Computed values

compound  space group  case  method  remark  result
yttrium orthoaluminate  Imma  -  r²SCAN  -  Y-site V_zz -7.83 ×10²¹ V/m²; Y-site field-gradient asymmetry parameter 0.56; Al-site V_zz -0.39 ×10²¹ V/m²; Al-site field-gradient asymmetry parameter 0.87; absolute value of eQV_zz/h at the aluminum nucleus 1.37 MHz; highest pure quadrupole resonance frequency of aluminum 0.371 MHz
TiTaRe4  F-43m  -  LAK  -  density of states N(E) averaged over approximately E_F ± 0.2 eV 1.188 states/eV per atom
SrSnTeO6  P312  Li substitutional on Sr  r2SCAN with HSE06 band edges  further charges may be stable  no-phonon line energy for electron trapping by the defect in charge state 0 3.17 eV; Franck–Condon shift for electron capture at charge 0 1.23 eV; PL band maximum ħω_max for radiative capture of a CBM electron in charge state 0 1.94 eV; photoluminescence linewidth at 300 K for recombination of a conduction-band electron with the defect in charge state 0 0.70 eV
C3Si7  Cm  -  r²SCAN  -  average volume per atom 13.6 A^3/atom
Ag3TlZrS4  P-43m  -  WC  doubtful: it includes the strain energy of another functional's geometry  enthalpy of formation -0.57 eV atom⁻¹
LiCr4N5  R-3m  (0001) surface  r²SCAN  -  workfunction 2.01 eV
Ga2SbAs  I-42d  (101) surface, ending in half a plane of Sb over Ga, from the bulk band edges  r2SCAN+rVV10  -  surface ionization potential 4.56 eV
AgInTeS  Cc  S vacancy  r2SCAN+rVV10 with HSE06 band edges  -  charge-state transition level (-1/0) referenced to the VBM 1.04 eV; charge-state transition level (-1/0) under the CBM 0.11 eV
Ti3SnO8  Immm  -  an optimally tuned hybrid (PBE-based)  -  tuned short-range Hartree–Fock exchange fraction 19.9 %; quadratic spread of the Wannier function used to tune the functional 1.17 Å²
sodium octahydrotriborate  Pmn21  -  r2SCAN+rVV10  -  modulus of rigidity 10 GPa; E-modulus 26 GPa
crystalline W3ZrN4/a-HfO2, interfacial oxygen 2 nm⁻²  -  -  r²SCAN  a learned potential made the glass  vacuum work function of the electrode cleaved from the insulator 5.522 eV; unrelaxed W_ad 2.126 J m-2
a-Ta0.6Al0.4O2.1/SiGe interface  -  -  r2SCAN with hybrid band edges  a learned potential made the glass; this method failed its lab check  barrier height for electrons going from SiGe to Ta0.6Al0.4O2.1 1.438 eV; barrier height for holes going from SiGe to Ta0.6Al0.4O2.1 4.049 eV
molybdenum monoboride  P21/m  (310) facet  r²SCAN  -  workfunction 4.77 eV
SrYSnSb3  Pm  -  r²SCAN  -  average volume per atom 32.6 A^3/atom
GaAlN2  P3m1  Ga vacancy, under the most favorable growth conditions for the defect  r2SCAN with HSE06 band edges  -  formation energy in the +3 charge state with the Fermi level at the valence band maximum 4.80 eV; formation energy in the +2 charge state with the Fermi level at the valence band maximum 5.82 eV; formation energy in the 0 charge state with the Fermi level at the valence band maximum 7.08 eV; formation energy in the -1 charge state with the Fermi level at the valence band maximum 8.87 eV; formation energy in the -2 charge state with the Fermi level at the valence band maximum 11.16 eV; formation energy in the -3 charge state with the Fermi level at the valence band maximum 14.15 eV
Ho3PON4  I4/mcm  -  r²SCAN  -  minimum phosphorus–nitrogen bond distance d_min 1.64 Å; minimum holmium–nitrogen bond distance d_min 2.28 Å; minimum holmium–oxygen bond distance d_min 2.33 Å